| Compound | Space group | System | Functional | Remark | Result |
|---|---|---|---|---|---|
| Ba$_{2}$HfS$_{4}$(001) (I4/mmm) on an YTaO$_{4}$(11-1) (P2/c) substrate | - | - | r²SCAN+rVV10 with HSE06 band edges | - | valence offset (film less substrate) 2.57 eV; conduction offset (film less substrate) -1.44 eV |
| Al3 Pd2 Y1 | P6/mmm, #191 | +3% biaxial strain in the (10-10) plane | PET-OMat-S (machine-learned potential) | without LO-TO splitting | highest zone-center phonon 429 cm-1 |
| Fe(110) on Ta$_{3}$N$_{5}$(011) (pseudobrookite structure) | - | - | r²SCAN+rVV10 | this method failed its lab check | work of separation 1.79 J/m²; work of adhesion (at most twice the metal's surface energy) 1.79 J/m²; contact angle 112 degrees |
| Ca2 Ga1 O6 Pt1 | P2$_{1}$/c, #14 | at 300 K | r2SCAN meta-GGA | metallic, and in good metals electrons carry most of the heat; the lattice part leaves out scattering by electrons, so may be too high | lattice thermal conductivity (a) 6.1 W/(m K); lattice thermal conductivity (b) 6.2 W/(m K); lattice thermal conductivity (c) 6.7 W/(m K) |